DFT results

| Formula | Space group | Case | Method | Result |
|---|---|---|---|---|
| Si₂Se | Cmcm | H interstitial (Hᵢ) | r²SCAN+rVV10 with HSE06 band edges | transition level above valence band (+1/-1) 0.33 eV; transition level below conduction band (+1/-1) 0.17 eV |
| Os(0001) on Li-ended LiAlO2(101) (γ-LiAlO2 structure) | - | - | r²SCAN+rVV10 with HSE06 band edges | electron barrier 3.09 eV |
| CuSbN₂ | I4̄2d | - | vdW-DF2 | volume 15 Å³ per atom |
| Ni₅CrSb | P4/mmm | - | r²SCAN | sizes of spin moments (with spin-orbit coupling, Cr) 2.50 μB; net spin moment (with spin-orbit coupling) 2.90 μB per formula unit |
| TiCd₇Hg₂₄Se₃₂ | Cm | - | HSE | calculated band gap 0.0 eV |
| Cr4Mn2Zn3N3 | C2/c | - | HSE | calculated band gap 0.0 eV |
| Ta₂Ni₂Mg₂O₉ | P3̄c1 | - | r²SCAN+U | volume 11 Å³ per atom |
| ZrPtPb | F-43m | - | r²SCAN | bulk modulus 134 GPa |
| AgCuCdSiS4 | I-4 | Mg on Cu's site | HSE | transition level above valence band (+1/0) 2.08 eV; transition level below conduction band (+1/0) 0.03 eV |
| NbNiSn | F-43m | - | r²SCAN | volume 18 Å³ per atom |
| lithium orthotellurate | R3̄ | - | HSE | calculated band gap 5.0 eV |
| Ba₅P₂O₂ | Fmmm | - | r²SCAN+rVV10 | field gradient Vzz (P) -1.55 ×10²¹ V/m²; field gradient's asymmetry (P) 0.15 |